Calculated properties

formula  symmetry  method  cell volume [Å³]  number of atoms in the cell  volume per atom [Å³]
SnSe2  Fd-3m  r2SCAN meta-GGA  1307  48  27.24